Calculated properties

Formula & Space group & Method & Pd d bandwidth W$_{d}$ (middle 80% of filled states) [eV] \\
\hline
ZrPdSb & Pnma & r2SCAN+rVV10 & 3.48 \\